Calculated properties

At the HSE06 level, Pb7SnSe8 [Fm-3m] shows a cell volume V of 1863 Å³ and a number of formula units Z of 4. At the r²SCAN level, Zn2HfO4 [R-3m] shows a cell volume V (hexagonal axes, Z = 3) of 242.1 Å³. According to r2SCAN+D3(BJ)-ATM, ScAgGa [Immm] has a cell volume V (Z = 4) of 218.1 Å³ and a volume per atom of 18.18 Å³. At the PET-OMat-S (machine-learned potential) level, tetragonal Co2FePt [I-4m2, tetragonal] shows a cell volume V of 99.34 Å³, a number of formula units Z of 2 and a volume per atom of 12.42 Å³. At the r²SCAN level, Zr2MnAg [P4/mmm] shows a cell volume V of 77.48 Å³, a number of atoms in the cell of 4 and a volume per atom of 19.37 Å³. According to MACE-MPA-0 (machine-learned potential), orthorhombic Si4TiZr [Amm2, orthorhombic] has a cell volume V of 186.3 Å³ and a number of atoms in the cell of 12. At the r2SCANh level, Zn4Ge3Mo3O16 [Pmn21] shows a cell volume V of 548.6 Å³, a number of atoms in the cell of 52 and a volume per atom of 10.55 Å³. At the MACE-MPA-0 (machine-learned potential) level, tetragonal CeCu2Ge2 [I4/mmm, tetragonal] shows a cell volume V of 176.7 Å³ and a number of atoms in the cell of 10. According to PBEsol, CsBrF6 [R-3] has a cell volume V (hexagonal axes, 24 atoms) of 442.6 Å³. At the PBE+D3(BJ) level, trigonal HfS4Ti [P-3m1, trigonal] shows a cell volume V of 119.1 Å³, a number of atoms in the cell of 6 and a volume per atom of 19.85 Å³. According to PBE, trigonal CGePb2 [P3m1, trigonal] has a cell volume V (Z = 2) of 190.7 Å³ and a volume per atom of 23.84 Å³. At the MACE-MPA-0 (machine-learned potential) level, C11b molybdenum disilicide shows a cell volume V (Z = 2) of 81.43 Å³. At the RPBE level, orthorhombic IrMnO4 [Cmmm, orthorhombic] (remark: not the ground state) shows a cell volume V of 125.9 Å³ and a number of formula units Z of 2. At the WC level, α-Zr [P63/mmc] shows a cell volume V (2 atoms) of 44.89 Å³. At the rev-vdW-DF2 level, HfZrVSe6 [R3] shows a cell volume V (hexagonal axes) of 625.1 Å³ and a number of formula units Z of 3. At the r2SCAN+SOC level, hexagonal C2InSnV4 [P-6m2, hexagonal] shows a cell volume V of 106.3 Å³ and a number of atoms in the cell of 8.